Within derived from Eliashberg theory (on r2SCAN's linear response, with PBEsol's spin-orbit correction), Hf2AsTe2 (#166) is found to have a μ₀H_c(0 K) of 1 mT.